When K3SbO3 in #198 is calculated with r²SCAN+rVV10, the total spin moment per formula unit is 0.00 μB.

We ran r²SCAN+U on CrLaBaO4 in #107 and found that its total spin moment per formula unit is 0.00 μB.

We ran r2SCAN on WVKO6 in #9 and found that its total spin moment per formula unit is 0.00 μB.

When CuMn in #194 is calculated with PBE, the total spin moment per formula unit is 0.00 μB.

When CuPt2Pd3 in #123 is calculated with r2SCAN, the total spin moment per formula unit is 1.22 μB.

When NiMgO2 in #12 is calculated with PBEsol (remark: not the ground state), the total spin moment per formula unit is 0.00 μB.

We ran HSE06 on B2O3 in #118 and found that its total spin moment per formula unit is 0.00 μB.

When Ni7Fe in #187 is calculated with PBEsol, the total spin moment per formula unit is 7.06 μB.

We ran HSEsol on Sr3Ga2O6 in R3 and found that its total spin moment per formula unit is 0.00 μB.

We ran PBE on Co2Pt2PbGe in P-6m2 (remark: another spin order may be lower) and found that its total spin moment per formula unit is 2.93 μB.

We ran r²SCAN+rVV10 on Sr4BiNTe in I4mm and found that its total spin moment per formula unit is 0.00 μB.

When BiSc3S6 in P21/m is calculated with r2SCAN, the total spin moment per formula unit is 0.00 μB.